[r2SCAN meta-GGA] Mo2N (Pbcn, #60): Mo 4d projected DOS at the Fermi level (states/eV per Mo atom) = 0.85, N 2p projected DOS at the Fermi level (states/eV per N atom) = 0.099
[r2SCAN meta-GGA] Y3Ga2Al (Pnma, #62): Y 4d projected DOS at the Fermi level (states/eV per Y atom) = 0.76, Ga 4s projected DOS at the Fermi level (states/eV per Ga atom) = 0.010, Ga 4p projected DOS at the Fermi level (states/eV per Ga atom) = 0.28, Al 3p projected DOS at the Fermi level (states/eV per Al atom) = 0.27
[r2SCAN+rVV10] Co2NbSe3 (P2_1/m, #11): Co 3d projected DOS at the Fermi level (states/eV per Co atom) = 0.054, Nb 4d projected DOS at the Fermi level (states/eV per Nb atom) = 0.062, Se 4p projected DOS at the Fermi level (states/eV per Se atom) = 0.028
[r2SCAN meta-GGA] Fe4ZnGe (C2/m): Fe 3d projected DOS at the Fermi level (states/eV per Fe atom) = 0.28, Zn 3d projected DOS at the Fermi level (states/eV per Zn atom) = 0.010, Ge 4s projected DOS at the Fermi level (states/eV per Ge atom) = 0.042, Ge 4p projected DOS at the Fermi level (states/eV per Ge atom) = 0.24
[r2SCAN meta-GGA] Ir4Ga8B (I4_1/acd, #142): Ir 5d projected DOS at the Fermi level (states/eV per Ir atom) = 0.32, Ga 4s projected DOS at the Fermi level (states/eV per Ga atom) = 0.027, Ga 4p projected DOS at the Fermi level (states/eV per Ga atom) = 0.23, B 2p projected DOS at the Fermi level (states/eV per B atom) = 0.15
[r2SCAN meta-GGA] Co3Se4 (C2/m): Co 3d projected DOS at the Fermi level (states/eV per Co atom) = 0.16, Se 4p projected DOS at the Fermi level (states/eV per Se atom) = 0.048
[r2SCAN meta-GGA] CaNi2Al9 (P6/mmm, #191): Ca 3d projected DOS at the Fermi level (states/eV per Ca atom) = 0.36, Ni 3d projected DOS at the Fermi level (states/eV per Ni atom) = 0.30, Al 3p projected DOS at the Fermi level (states/eV per Al atom) = 0.17
[r2SCAN meta-GGA] NdFe12B6 (R-3m, #166): Nd 5d projected DOS at the Fermi level (states/eV per Nd atom) = 0.56, Fe 3d projected DOS at the Fermi level (states/eV per Fe atom) = 0.70, B 2p projected DOS at the Fermi level (states/eV per B atom) = 0.22
[r2SCAN meta-GGA] Mg4RhZn3 (P4/mmm, #123): Rh 4d projected DOS at the Fermi level (states/eV per Rh atom) = 0.40, Zn 3d projected DOS at the Fermi level (states/eV per Zn atom) = 0.004
[r2SCAN meta-GGA] SrCu2P4 (Fddd, #70): Sr 4d projected DOS at the Fermi level (states/eV per Sr atom) = 0.082, Cu 3d projected DOS at the Fermi level (states/eV per Cu atom) = 0.054, P 3p projected DOS at the Fermi level (states/eV per P atom) = 0.13
[r2SCAN meta-GGA] ZrCuZn (Immm, #71): Zr 4d projected DOS at the Fermi level (states/eV per Zr atom) = 0.96, Cu 3d projected DOS at the Fermi level (states/eV per Cu atom) = 0.12, Zn 3d projected DOS at the Fermi level (states/eV per Zn atom) = 0.015
[r2SCAN meta-GGA] Fe12CoGe3 (Pm-3m, #221): Fe 3d projected DOS at the Fermi level (states/eV per Fe atom) = 0.73, Co 3d projected DOS at the Fermi level (states/eV per Co atom) = 0.13, Ge 4s projected DOS at the Fermi level (states/eV per Ge atom) = 0.043, Ge 4p projected DOS at the Fermi level (states/eV per Ge atom) = 0.24
[r2SCAN meta-GGA] In8GaSn5 (I-4, #82): In 5s projected DOS at the Fermi level (states/eV per In atom) = 0.13, In 5p projected DOS at the Fermi level (states/eV per In atom) = 0.34, Ga 4s projected DOS at the Fermi level (states/eV per Ga atom) = 0.095, Ga 4p projected DOS at the Fermi level (states/eV per Ga atom) = 0.45, Sn 5s projected DOS at the Fermi level (states/eV per Sn atom) = 0.079, Sn 5p projected DOS at the Fermi level (states/eV per Sn atom) = 0.57
[r2SCAN meta-GGA] Y3Ni13B2 (P6/mmm, #191): Y 4d projected DOS at the Fermi level (states/eV per Y atom) = 0.27, Ni 3d projected DOS at the Fermi level (states/eV per Ni atom) = 0.52, B 2p projected DOS at the Fermi level (states/eV per B atom) = 0.18
[r2SCAN meta-GGA] La2RuIr3 (P6_3/mmc, #194): La 5d projected DOS at the Fermi level (states/eV per La atom) = 0.25, La 4f projected DOS at the Fermi level (states/eV per La atom) = 0.047, Ru 4d projected DOS at the Fermi level (states/eV per Ru atom) = 0.85, Ir 5d projected DOS at the Fermi level (states/eV per Ir atom) = 0.46
[r2SCAN+rVV10] AlSnSe (R-3m): Al 3p projected DOS at the Fermi level (states/eV per Al atom) = 0.15, Sn 5s projected DOS at the Fermi level (states/eV per Sn atom) = 0.020, Sn 5p projected DOS at the Fermi level (states/eV per Sn atom) = 0.21, Se 4p projected DOS at the Fermi level (states/eV per Se atom) = 0.059
[r2SCAN meta-GGA] Mg14ZrBi (Amm2, #38): Zr 4d projected DOS at the Fermi level (states/eV per Zr atom) = 1.58, Bi 6s projected DOS at the Fermi level (states/eV per Bi atom) = 0.012, Bi 6p projected DOS at the Fermi level (states/eV per Bi atom) = 0.23
[r2SCAN+rVV10] Y2ScSb2 (P4/mbm, #127): Y 4d projected DOS at the Fermi level (states/eV per Y atom) = 0.66, Sc 3d projected DOS at the Fermi level (states/eV per Sc atom) = 1.08, Sb 5s projected DOS at the Fermi level (states/eV per Sb atom) = 0.005, Sb 5p projected DOS at the Fermi level (states/eV per Sb atom) = 0.042
[r2SCAN meta-GGA] Ag5Sb (Cmmm, #65): Ag 4d projected DOS at the Fermi level (states/eV per Ag atom) = 0.047, Sb 5s projected DOS at the Fermi level (states/eV per Sb atom) = 0.036, Sb 5p projected DOS at the Fermi level (states/eV per Sb atom) = 0.62
[r2SCAN meta-GGA] Ag4Au8Ga (Pmm2, #25): Ag 4d projected DOS at the Fermi level (states/eV per Ag atom) = 0.040, Au 5d projected DOS at the Fermi level (states/eV per Au atom) = 0.076, Ga 4s projected DOS at the Fermi level (states/eV per Ga atom) = 0.093, Ga 4p projected DOS at the Fermi level (states/eV per Ga atom) = 0.47
[r2SCAN meta-GGA] BaNiGe (P213): Ba 5d projected DOS at the Fermi level (states/eV per Ba atom) = 0.19, Ni 3d projected DOS at the Fermi level (states/eV per Ni atom) = 0.22, Ge 4s projected DOS at the Fermi level (states/eV per Ge atom) = 0.010, Ge 4p projected DOS at the Fermi level (states/eV per Ge atom) = 0.24
[r2SCAN meta-GGA] Ca4PdIn (C2/c, #15): Ca 3d projected DOS at the Fermi level (states/eV per Ca atom) = 0.48, Pd 4d projected DOS at the Fermi level (states/eV per Pd atom) = 0.076, In 5s projected DOS at the Fermi level (states/eV per In atom) = 0.024, In 5p projected DOS at the Fermi level (states/eV per In atom) = 0.76
[r2SCAN+rVV10] Zr4SiTe5 (C2/m): Zr 4d projected DOS at the Fermi level (states/eV per Zr atom) = 0.73, Si 3p projected DOS at the Fermi level (states/eV per Si atom) = 0.083, Te 5s projected DOS at the Fermi level (states/eV per Te atom) = 0.003, Te 5p projected DOS at the Fermi level (states/eV per Te atom) = 0.21
[r2SCAN meta-GGA] Mg2MoRu (P4mm, #99): Mo 4d projected DOS at the Fermi level (states/eV per Mo atom) = 0.59, Ru 4d projected DOS at the Fermi level (states/eV per Ru atom) = 0.33
[r2SCAN meta-GGA] Sc5Nb (Cmmm, #65): Sc 3d projected DOS at the Fermi level (states/eV per Sc atom) = 0.92, Nb 4d projected DOS at the Fermi level (states/eV per Nb atom) = 0.60
[r2SCAN+rVV10] AgSnP2Se6 (C2, #5): Ag 4d projected DOS at the Fermi level (states/eV per Ag atom) = 0.079, Sn 5s projected DOS at the Fermi level (states/eV per Sn atom) = 0.95, Sn 5p projected DOS at the Fermi level (states/eV per Sn atom) = 0.016, P 3p projected DOS at the Fermi level (states/eV per P atom) = 0.030, Se 4p projected DOS at the Fermi level (states/eV per Se atom) = 0.40
[r2SCAN meta-GGA] Zr5TiAl3 (P6_3/mcm, #193): Zr 4d projected DOS at the Fermi level (states/eV per Zr atom) = 1.02, Ti 3d projected DOS at the Fermi level (states/eV per Ti atom) = 0.60, Al 3p projected DOS at the Fermi level (states/eV per Al atom) = 0.21
[r2SCAN meta-GGA] Ca2In5Sn5 (P-1, #2): Ca 3d projected DOS at the Fermi level (states/eV per Ca atom) = 0.31, In 5s projected DOS at the Fermi level (states/eV per In atom) = 0.098, In 5p projected DOS at the Fermi level (states/eV per In atom) = 0.32, Sn 5s projected DOS at the Fermi level (states/eV per Sn atom) = 0.072, Sn 5p projected DOS at the Fermi level (states/eV per Sn atom) = 0.39
[r2SCAN meta-GGA] YAg2Zn5 (Immm, #71): Y 4d projected DOS at the Fermi level (states/eV per Y atom) = 0.94, Ag 4d projected DOS at the Fermi level (states/eV per Ag atom) = 0.043, Zn 3d projected DOS at the Fermi level (states/eV per Zn atom) = 0.007
[r2SCAN meta-GGA] SrMoNiP2 (I-4m2): Sr 4d projected DOS at the Fermi level (states/eV per Sr atom) = 0.22, Mo 4d projected DOS at the Fermi level (states/eV per Mo atom) = 0.92, Ni 3d projected DOS at the Fermi level (states/eV per Ni atom) = 0.28, P 3p projected DOS at the Fermi level (states/eV per P atom) = 0.15
[r2SCAN meta-GGA] Y2CoNiSi4 (Amm2, #38): Y 4d projected DOS at the Fermi level (states/eV per Y atom) = 0.48, Co 3d projected DOS at the Fermi level (states/eV per Co atom) = 0.62, Ni 3d projected DOS at the Fermi level (states/eV per Ni atom) = 0.32, Si 3p projected DOS at the Fermi level (states/eV per Si atom) = 0.20
[r2SCAN meta-GGA] La8RhIr4 (R-3m, #166): La 5d projected DOS at the Fermi level (states/eV per La atom) = 0.75, La 4f projected DOS at the Fermi level (states/eV per La atom) = 0.066, Rh 4d projected DOS at the Fermi level (states/eV per Rh atom) = 0.16, Ir 5d projected DOS at the Fermi level (states/eV per Ir atom) = 0.11